{"compound": "Na3GdBr6", "space_group": "P21/c", "method": "r²SCAN+rVV10", "spin splitting between the valence band edges [eV]": 0.11, "fully spin-polarised energy range at the bottom of the conduction band [eV]": 1.07}
{"compound": "Ni2ZnIn", "space_group": "Fm-3m", "method": "r2SCAN meta-GGA", "optical dielectric constant (real part, 633 nm)": -4.8, "imaginary part of the relative permittivity at 633 nm": 9.8}
{"compound": "chalcopyrite AgInTe2", "system": "In on the Te site", "method": "HSE06 hybrid DFT", "(0/+) defect level above the top of the valence band [eV]": 0.50, "(0/+) defect level below the bottom of the conduction band [eV]": 0.49, "(−/0) defect level above the top of the valence band [eV]": 0.83, "(−/0) defect level below the bottom of the conduction band [eV]": 0.16}
{"compound": "MoO3-II", "space_group": "P21/m", "system": "+1.5% uniaxial strain along [001]", "method": "r²SCAN+rVV10", "lowest Γ-point phonon frequency excluding acoustic modes (imaginary reported as negative) [cm^-1]": 96.45}
{"compound": "Li3AsO4", "space_group": "Pmn21", "method": "r2SCAN meta-GGA", "gravimetric heat capacity at constant volume (298 K) [J/g·K]": 0.867}
{"compound": "CsRb2YI6", "space_group": "R3", "method": "r²SCAN+rVV10", "centre of gravity of the occupied I 5p states with respect to the top of the valence band [eV]": -0.80}
{"compound": "Ag7Nb(SO4)6", "space_group": "R-3", "method": "r2SCAN meta-GGA", "electron eff. mass (ab plane) [m₀]": 44, "m_e* along c [m₀]": 37}
{"compound": "MgSnSe2", "space_group": "P-3m1", "method": "r2SCAN meta-GGA", "lowest Γ-point phonon frequency excluding acoustic modes (imaginary reported as negative) [cm^-1]": 48.56}
{"compound": "TiVMo2Se4Te4", "space_group": "P3m1", "system": "1 + 1 superlattice", "method": "r²SCAN+rVV10", "net magnetization [Bohr magnetons per atom]": 0.09}
{"compound": "CaAl2O4-II", "system": "La substituting for Ca, site 4e at 0.0 0.21 0.13, in the growth that favours it most", "method": "r²SCAN with HSE06 band edges", "remark": "further charges may be stable", "charge-state +1 formation energy (E_F at the VB maximum) [eV]": -4.29}
{"compound": "Mg2NiIrAs2", "space_group": "Ibam", "method": "r2SCAN meta-GGA", "ρ × λ (worst axis) [×10⁻¹⁶ Ω m²]": 30.9}
{"compound": "HgTeO3", "space_group": "P-1", "method": "r²SCANh", "total (electronic + ionic) dielectric constant": 16.7}
{"compound": "BaAg2CrSe4", "space_group": "I222", "method": "r²SCAN+rVV10", "Se 4p orbital occupancy per atom": 4.8, "E_F-referenced center of mass of the occupied Se 4p partial DOS [eV]": -3.24}
{"compound": "double perovskite Ba2MnWO6", "space_group": "Fm-3m", "method": "SevenNet-l3i5 (machine-learned potential)", "remark": "not the ground state", "B_0 [GPa]": 123}
{"compound": "CsAg2AuS2", "space_group": "C2/m", "method": "r²SCAN+rVV10", "m*_DOS (electrons) [m₀]": 1.0, "conduction-band effective DOS at 300 K [cm⁻³]": 2.5e+19, "gap to the next-higher conduction band [eV]": 0.51, "m_h* [m₀]": 0.57, "hole DOS effective mass [m₀]": 0.61, "effective valence band density of states (300 K) [cm⁻³]": 1.2e+19}
{"compound": "NaAgGa2S4", "space_group": "I-4", "method": "r2SCAN meta-GGA", "electron eff. mass (ab plane) [m₀]": 0.23, "m_e* along c [m₀]": 0.25}
{"compound": "Y3Mg3CuAgGa", "space_group": "P-6", "method": "r2SCAN meta-GGA", "theoretical energy gap [eV]": 0.00}
{"compound": "Ti4GaSi7", "space_group": "I-4m2", "method": "r2SCAN meta-GGA", "shear modulus μ [GPa]": 115, "E [GPa]": 269}
{"compound": "Cs3TlU2Se6", "space_group": "C2/m", "method": "r²SCAN+rVV10", "ΔE_hull [meV/atom]": 0.0, "energy of cohesion [eV per atom]": 4.18, "ρ_calc [g/cm^3]": 6.20, "SOC-corrected formation energy [eV per atom]": -1.431}
{"compound": "Mg3FeSi2O8", "space_group": "Pmc21", "system": "at 600 K", "method": "r²SCAN+U", "median heat-carrier MFP [nm]": 12, "median v_g (heat carriers) [km/s]": 4.3, "τ_median of heat-conducting phonons [ps]": 2.7}
{"compound": "In6TeO12", "space_group": "R-3", "system": "small electron polaron", "method": "r2SCAN meta-GGA", "remark": "no self-trapped carrier was found", "trapping energy [eV]": 0.00}
{"compound": "PbHfO3/SrHfO3 interface grown on SrHfO3(001)", "method": "a dielectric-dependent hybrid+SOC", "valence band lineup (PbHfO3 measured from SrHfO3) [eV]": 1.249, "theoretical E_g(PbHfO3) [eV]": 3.588, "theoretical E_g(SrHfO3) [eV]": 6.437}
{"compound": "Ti4Ag9C3 (001) surface", "space_group": "P2/m", "method": "GGA-PBEsol", "E_surf [J m⁻²]": 0.96}
{"compound": "Rh3SnBi2", "space_group": "Cmcm", "method": "r2SCAN meta-GGA", "Fermi-level DOS projected onto Rh 4d orbitals (per eV per Rh atom)": 0.50, "Fermi-level DOS projected onto Sn 5s orbitals (per eV per Sn atom)": 0.043, "Fermi-level DOS projected onto Sn 5p orbitals (per eV per Sn atom)": 0.36, "Fermi-level DOS projected onto Bi 6s orbitals (per eV per Bi atom)": 0.059, "Fermi-level DOS projected onto Bi 6p orbitals (per eV per Bi atom)": 0.35}
{"compound": "2H-WS2", "space_group": "P63/mmc", "system": "O substituting for S next to a vacancy on the S sublattice", "method": "r2SCAN meta-GGA", "complex binding energy ((O_{S}–V_{S})^0 from O_{S}^0 + V_{S}^0, isolated defects minus complex) [eV]": 0.05, "complex binding energy ((O_{S}–V_{S})^- from O_{S}^0 + V_{S}^-, isolated defects minus complex) [eV]": 0.06}
{"compound": "Mn2Pd3Zn", "space_group": "P2/m", "method": "r2SCAN meta-GGA", "maximum integrated spin magnetization within an atomic sphere [Bohr magnetons]": 4.11}
{"compound": "TmOsB4 (041) surface", "space_group": "Pbam", "system": "outermost layer 2 B, subsurface B", "method": "r2SCAN meta-GGA", "E_surf [J m⁻²]": 2.32}
{"compound": "Ba8In6O17", "space_group": "C2/m", "method": "r2SCAN meta-GGA", "ΔE_hull [meV/atom]": 80, "energy of cohesion [eV per atom]": 4.85, "ρ_calc [g/cm^3]": 6.22}
{"compound": "YIrPtGe2", "space_group": "P4/nmm", "method": "r2SCAN meta-GGA", "average Bader charge of Y [e]": 1.84, "average Bader charge of Ir [e]": -0.96, "average Bader charge of Pt [e]": -1.47, "average Bader charge of Ge [e]": 0.30}
{"compound": "zinc-blende InAs", "space_group": "F-43m", "system": "Br substituting for As", "method": "HSE06 hybrid DFT", "(+/2+) defect level above the top of the valence band [eV]": 0.41, "(+/2+) defect level below the bottom of the conduction band [eV]": 0.01, "(0/+) defect level above the top of the valence band [eV]": 0.43, "(0/+) defect level below the bottom of the conduction band [eV]": 0.00}
{"compound": "BaAu2BiP", "space_group": "P21/m", "method": "r²SCAN+rVV10", "average Bader volume per Ba atom [Å3]": 26.3, "average Bader volume per Au atom [Å3]": 25.5, "average Bader volume per Bi atom [Å3]": 31.6, "average Bader volume per P atom [Å3]": 20.6}
{"compound": "Na2AgBiS4", "space_group": "P4/n", "system": "P-4 order with 33% unlike pairs", "method": "PBE0", "remark": "doubtful: it includes the strain energy of another functional's geometry", "energy relative to the ordered I-4 structure [meV/atom]": 79.91}